First-principles data

| Crystal | Space group | Functional | Result |
|---|---|---|---|
| Cd₄HgSe₅ | I4̄m2 | HSE | unit cell volume 581.9 Å³; number of formula units Z 2 |
| Sr2Os3B5 | C2 | GGA-PBE | cell volume (20 atoms) 296.0 Å³ |
| Tl₂MgF₄ | I4/mmm | r²SCAN | unit-cell volume (14 atoms) 228.5 Å³ |
| Hf₃CoRh₂As₃ | P3m1 | r²SCAN | cell volume 158.7 Å³; number of formula units Z 1 |
| CsCeCdSe₃ | Cmcm | revPBE | volume of the unit cell 883.0 Å³; number of formula units Z 4 |
| BrF | Cmc2₁ | r2SCAN+rVV10 | unit-cell volume (8 atoms) 175.8 Å³ |
| AgMgPdF₆ | C2/c | r²SCAN | unit cell volume 499.7 Å³; number of formula units Z 4 |
| SrPbZr₂O₆ | P4/mmm | SevenNet-l3i5 (machine-learned potential) | conventional cell volume 148.6 Å³; number of formula units Z 1 |
| TiRhGe | P6₃/mmc | r2SCAN+D3(BJ) | unit cell volume 86.23 Å³; number of formula units Z 2 |
| AgGaO₂ | I4̄2d | r²SCAN | unit cell volume 217.7 Å³; number of atoms in the cell 16 |
| ScOs₃B₄ | Cmcm | r²SCAN | conventional cell volume 341.4 Å³; number of atoms in the cell 32 |
| Pb₄(CO₃)Cl₆·H₂O | P2₁/m | r2SCAN+rVV10 | unit-cell volume 630.7 Å³; number of formula units Z 2; volume per atom 18.55 Å³ |
| Ru₂B₃ | P6₃/mmc | DFT-LDA | conventional cell volume (10 atoms) 90.70 Å³ |
| LaBi₃ | Pm3̄m | r²SCAN | unit cell volume (4 atoms) 125.6 Å³ |
| TaW₇ | Immm | PET-MAD-S 1.6 (machine-learned potential) | volume of the conventional unit cell 258.5 Å³; number of atoms in the cell 16 |
| Co₃Ni₃Cd₂N₂ | Pmmm | PET-OMat-S (machine-learned potential) | unit cell volume 114.6 Å³; number of formula units Z 1; volume per atom 11.46 Å³ |